{"formula": "BaS4W", "sg": "P21/c", "xc": "r2SCAN+rVV10", "hole eff. mass (8° from bc-plane normal) [m_e]": 0.86, "effective hole mass parallel to b [m_e]": 2.5, "hole effective mass at 8° from the c axis [m_e]": 5.1}
{"formula": "Nb3Br8", "sg": "P-3m1", "xc": "r2SCAN+rVV10", "valence-band hole effective mass within the ab plane [m_e]": 7.9, "hole effective mass along c [m_e]": 16}
{"formula": "LuMnSe3Tl", "sg": "Cmcm", "xc": "r2SCAN+rVV10", "effective hole mass parallel to b [m_e]": 0.75, "a-axis hole effective mass [m_e]": 0.94, "hole effective mass along c [m_e]": 1.9}
{"formula": "ClI4Rb5", "sg": "Immm", "xc": "r2SCAN+rVV10", "a-axis hole effective mass [m_e]": 1.7, "effective hole mass parallel to b [m_e]": 2.4, "hole effective mass along c [m_e]": 13}
{"formula": "InPS2Se2", "sg": "P1", "xc": "r2SCAN+rVV10", "hole mass 24° off [011] [m_e]": 0.59, "hole mass 12° off [1−11] [m_e]": 0.97, "hole eff. mass (22° from bc-plane normal) [m_e]": 1.7}
{"formula": "Cl2O11Pu2Te4", "sg": "P-1", "xc": "DFT (r2SCAN)", "hole eff. mass (17° from bc-plane normal) [m_e]": 3.5, "hole mass 12° off [1−1−1] [m_e]": 7.9, "hole mass 9° off [01−1] [m_e]": 25}
{"formula": "GdH2I4U", "sg": "P-6m2", "xc": "r2SCAN+rVV10", "valence-band hole effective mass within the ab plane [m_e]": 6.1}
{"formula": "GePdS3", "sg": "Cmc21", "xc": "r2SCAN+rVV10", "effective hole mass parallel to b [m_e]": 0.79, "hole effective mass along c [m_e]": 1.6, "a-axis hole effective mass [m_e]": 2.4}
{"formula": "Ba3Cl2O4Te", "sg": "Amm2", "xc": "DFT (r2SCAN)", "a-axis hole effective mass [m_e]": 3.4, "effective hole mass parallel to b [m_e]": 3.6, "hole effective mass along c [m_e]": 17}
{"formula": "AgCl6ThTl", "sg": "P-31c", "xc": "r2SCAN+rVV10", "valence-band hole effective mass within the ab plane [m_e]": 2.1, "hole effective mass along c [m_e]": 2.1}
{"formula": "BaFeOsO6", "sg": "P312", "xc": "r2SCAN+U", "valence-band hole effective mass within the ab plane [m_e]": 4.1}
{"formula": "C10H24AlNO", "sg": "P-1", "xc": "r2SCAN+rVV10", "hole eff. mass (24° from bc-plane normal) [m_e]": 1.7, "hole mass 21° off [1−11] [m_e]": 3.0, "hole mass 15° off [111] [m_e]": 17}
{"formula": "BaLaGa3O7", "sg": "Cmm2", "xc": "DFT (r2SCAN)", "a-axis hole effective mass [m_e]": 6.6, "effective hole mass parallel to b [m_e]": 9.5, "hole effective mass along c [m_e]": 12}
{"formula": "Ca3Si2Sr", "sg": "Pmc21", "xc": "DFT (r2SCAN)", "hole effective mass along c [m_e]": 0.30, "a-axis hole effective mass [m_e]": 1.9, "effective hole mass parallel to b [m_e]": 3.6}
{"formula": "Rb2BaSnTe4", "sg": "I-42m", "xc": "r2SCAN+rVV10", "valence-band hole effective mass within the ab plane [m_e]": 0.98, "hole effective mass along c [m_e]": 3.4}
{"formula": "BrCeCl4Li", "sg": "C2/m", "xc": "r2SCAN+rVV10", "hole mass 26° off [10−1] [m_e]": 1.8, "effective mass of holes in the [101] direction [m_e]": 7.1, "effective hole mass parallel to b [m_e]": 20}